Task: estimate the r²SCAN+U result for La₂CoPtO₆ (R3̄, rhombohedral).
Answer: electric field gradient V_zz at La 13.0 ×10²¹ V/m², asymmetry parameter η of the La EFG tensor 0.00, magnitude of e²qQ/h at the La site 64.9 MHz, highest pure quadrupole resonance frequency of lanthanum 13.9 MHz, electric field gradient V_zz at Co 9.06 ×10²¹ V/m² and asymmetry parameter η of the Co EFG tensor 0.01

Q: What does r2SCAN give for Ti₈AuSn₂ (C2/m, monoclinic)?
A: The electric field gradient V_zz at Sn is 3.73 ×10²¹ V/m² and the asymmetry parameter η of the Sn EFG tensor is 0.69.

Q: What does r2SCAN give for BaPd₄SnAs₂ (P4/mmm, tetragonal)?
A: The electric field gradient V_zz at As is 16.7 ×10²¹ V/m², the asymmetry parameter η of the As EFG tensor is 0.00, the magnitude of e²qQ/h at the As site is 125 MHz and the highest pure quadrupole resonance frequency of arsenic is 62.6 MHz.

Task: estimate the r2SCAN result for MgPd₂Pt₄ (C2/m, monoclinic).
Answer: electric field gradient V_zz at Mg 0.32 ×10²¹ V/m², asymmetry parameter η of the Mg EFG tensor 0.64, magnitude of e²qQ/h at the Mg site 1.54 MHz, highest pure quadrupole resonance frequency of magnesium 0.434 MHz and electric field gradient V_zz at Pd 2.60 ×10²¹ V/m²

Task: estimate the r2SCAN result for Mg₂Pt₅B (I4mm, tetragonal).
Answer: electric field gradient V_zz at Mg 1.68 ×10²¹ V/m², asymmetry parameter η of the Mg EFG tensor 0.01, magnitude of e²qQ/h at the Mg site 8.08 MHz, highest pure quadrupole resonance frequency of magnesium 2.42 MHz, electric field gradient V_zz at B 1.36 ×10²¹ V/m² and asymmetry parameter η of the B EFG tensor 0.00

Task: estimate the r2SCAN result for Ca₃LaRh₂ (C2/m, monoclinic).
Answer: electric field gradient V_zz at La 8.64 ×10²¹ V/m², asymmetry parameter η of the La EFG tensor 0.11, magnitude of e²qQ/h at the La site 43.0 MHz and highest pure quadrupole resonance frequency of lanthanum 9.21 MHz

Task: estimate the r²SCAN+rVV10 result for La3Pd2Sb4 (C2/m).
Answer: electric field gradient V_zz at Pd 3.03 ×10²¹ V/m², asymmetry parameter η of the Pd EFG tensor 0.12, magnitude of e²qQ/h at the Pd site 48.3 MHz and highest pure quadrupole resonance frequency of palladium 14.5 MHz

Task: estimate the r2SCAN result for Hf₄AuSb (C2/m, monoclinic).
Answer: electric field gradient V_zz at Sb 11.3 ×10²¹ V/m², asymmetry parameter η of the Sb EFG tensor 0.58, magnitude of e²qQ/h at the Sb site 149 MHz and highest pure quadrupole resonance frequency of antimony 42.3 MHz